r2SCAN run on Ca₂ScNi₃As₄ [P-4m2] finished: real part of the dielectric constant at a wavelength of 633 nm = 4.7, imaginary relative permittivity (2nk) at 633 nm = 11
r2SCAN run on Ag4Se [I4/m] finished: ΔH_f = 0.00 eV/atom
HSE06+SOC run on ordered CdTe₀.₈₇₅Se₀.₁₂₅ [F-43m] finished: Seebeck coefficient S of the undoped material at 600 K = -616 μV K⁻¹, Seebeck coefficient S of the undoped material at 900 K = -403 μV K⁻¹
r2SCAN run on Y₂IrGe₂ [C2/m], (20-1) face, Y-terminated, with YGe beneath finished: directionally averaged tensile surface stress = 1.2 N/m
r2SCAN run on ScTi₃V₄W₄B₈C₄ [Pmm2] finished: ΔH_f = -0.75 eV/atom
TPSS run on ZrAgGa [P-6m2] finished: mean density of states in a window of roughly ±0.2 eV centred on E_F = 0.681 states/eV per atom, mean Fermi velocity ⟨v_F⟩ = 3.784 10⁵ m/s
PET-OMat-S (machine-learned potential) run on Mg₃Zn₃S₄Te₂ [P3m1] finished: Voigt–Reuss–Hill shear modulus = 20.12 GPa, isotropic Young's modulus in the Voigt–Reuss–Hill (VRH) scheme = 53.03 GPa, elastic stiffness coefficient c11 = 75.31 GPa, elastic stiffness coefficient c12 = 34.69 GPa, elastic stiffness coefficient c13 = 29.50 GPa, elastic stiffness coefficient c33 = 100.2 GPa
LDA run on Y₃Ag₃Al₈ [C2/m], Ge_Al (5-fold site), substituted fraction x = 1/16 finished: mean density of states in a window of roughly ±0.4 eV centred on E_F = 0.391 states/eV per atom
PET-OMAD-S (machine-learned potential) run on Ca₂NF [R-3m] (remark: without LO-TO splitting) finished: highest optical phonon frequency at Γ = 476 1/cm
r2SCAN's bands fitted to HSE06's (with spin-orbit coupling) run on BiGaGe2Te6 [R3], temperature: 600, bands: hse06, carriers: holes, doping: 19 finished: E_g used (HSE06+SOC) = 0.74 eV
r2SCAN shifted to the HSE06 gap run on Cu2Mg(PO4)2 [C2] finished: refractive index in the long-wavelength limit = 1.75, ion-clamped dielectric constant = 3.08, refractive index at 589 nm = 1.79, long-wavelength birefringence = 0.121, birefringence Δn at 589 nm = 0.148, Abbe's number = 26
r2SCAN+SOC run on BiInTe [Pnma], electrons (remark: The undoped crystal's own electrons and holes change the coefficient by 10 μV/K or more up to 10¹⁹ per cm³ at 600 K and up to 10¹⁹ at 900 K, and the second set's often at heavier doping and lower temperature too. Those values hang on the gap, and on giving electrons and holes the same relaxation time. r2SCAN usually makes a gap too narrow. HSE06 gives these bands a gap of 0.37 eV) finished: Seebeck coefficient at 300 K and a carrier concentration of 1e+18 cm⁻³ = -399 μV K⁻¹, Seebeck coefficient at 300 K and a carrier concentration of 1e+19 cm⁻³ = -210 μV K⁻¹, Seebeck coefficient at 300 K and a carrier concentration of 1e+20 cm⁻³ = -76 μV K⁻¹, Seebeck coefficient at 300 K and a carrier concentration of 1e+21 cm⁻³ = -35 μV K⁻¹
r2SCAN+rVV10 and r2SCAN run on Tl₃VS₄ [I-43m] finished: Froehlich coupling parameter of the electron polaron = 2.78, electron-polaron binding energy E_b = 53 meV, electron polaron mass = 2.6 m_0, hole Fröhlich coupling constant = 2.79, E_bind of the hole polaron = 54 meV, polaron-renormalised hole mass = 2.6 m_0
r2SCAN+U run on Ba₃Fe₂HfO₈ [P-3m1] finished: average Bader charge of Ba = 1.58 e, average Bader charge of Fe = 1.75 e, average Bader charge of Hf = 2.67 e, average Bader charge of O = -1.36 e
r2SCAN run on BaMg6Al3 [P21/c] finished: free-carrier plasma frequency = 3.21 eV, rms electron group velocity at E_F = 4.59 ×10⁵ m/s, λ × ρ_0 = 23.8 ×10⁻¹⁶ Ω m², smallest principal plasma frequency = 2.98 eV, maximum Drude plasma frequency = 3.47 eV, resistivity scaling figure of merit ρλ for the best axis = 21.4 ×10⁻¹⁶ Ω m²
r2SCAN+rVV10 run on GaCm3Br3 [Pm-3m] finished: maximum integrated spin magnetization within an atomic sphere = 6.83 μ_B